DFT-PBEsol run on tungsten mononitride (WN) (#186) finished: cell volume (Z = 2) = 46.19 Å³
DFT-r2SCAN run on stannous monofluorophosphate (SnPO3F) (#9) finished: conventional cell volume (24 atoms) = 408.7 Å³
DFT-HSE06 run on SrCuSi3 (#107) finished: volume of the conventional unit cell = 180.6 Å³, number of atoms in the cell = 10
DFT-r2SCAN run on Hf6Sn2Ge (#189) finished: unit cell volume = 189.3 Å³, number of formula units Z = 1
DFT-r2SCAN run on TaMo2 (#129) finished: unit cell volume = 98.15 Å³, number of formula units Z = 2
PBE+D3(BJ) run on NbPBr (P3m1) finished: unit cell volume = 59.98 Å³, number of atoms in the cell = 3
DFT (LDA) run on SnCuO2 (#99) finished: unit cell volume (4 atoms) = 59.22 Å³, volume per atom = 14.80 Å³
DFT-HSE06 run on MgHgMn2Te4 (R3m) (remark: not the ground state) finished: volume of the unit cell (hexagonal axes) = 809.6 Å³, number of atoms in the cell = 24
PET-OMAD-S (machine-learned potential) run on Ti4TaC5 (I4/m) finished: unit cell volume (20 atoms) = 202.0 Å³, volume per atom = 10.10 Å³
DFT (LDA) run on FeCoS2 (P-4m2) finished: unit cell volume (4 atoms) = 59.63 Å³
DFT-r2SCAN run on BeZrF6 (Fm-3m) finished: unit cell volume (32 atoms) = 423.4 Å³
DFT-r2SCAN run on Hf3Ti2O10 (I4/mmm) finished: unit cell volume (30 atoms) = 303.1 Å³
r2SCAN+rVV10 run on C6H13NO4 (#13) finished: cell volume V = 431.5 Å³, number of formula units Z = 2
rMS-RPBEl run on wurtzite zinc monoselenide (#186) finished: conventional cell volume (Z = 2) = 93.83 Å³, volume per atom = 23.46 Å³
DFT-r2SCAN run on RuAl5 (#47) finished: unit cell volume (Z = 1) = 89.31 Å³, volume per atom = 14.88 Å³
DFT-r2SCAN run on TlInGeF6 (P3m1) finished: unit-cell volume = 144.5 Å³, number of atoms in the cell = 9
DFT-PBEsol run on Ba2BiPO6 (Fm-3m) finished: cell volume = 535.5 Å³, number of atoms in the cell = 40
r2SCAN+rVV10 run on K8Au2O3 (#12) finished: volume of the unit cell = 808.6 Å³, number of atoms in the cell = 26
DFT-r2SCAN run on Li4V2O7 (#19) finished: unit cell volume = 636.5 Å³, number of atoms in the cell = 52, volume per atom = 12.24 Å³
r2SCAN+rVV10 run on Mo6AlGe (#200) finished: unit cell volume = 119.7 Å³, number of formula units Z = 1
HSEsol run on AgMg2AlS4 (#62) finished: unit-cell volume = 703.4 Å³, number of formula units Z = 4
DFT-r2SCAN run on Ba2MoSnAs4 (#4) finished: volume of the unit cell (Z = 2) = 463.0 Å³
DFT (LDA) run on SiGe (#156) finished: volume of the conventional unit cell = 127.3 Å³, number of formula units Z = 3
DFT-r2SCAN run on CrIr (#187) finished: volume of the unit cell = 27.48 Å³, number of atoms in the cell = 2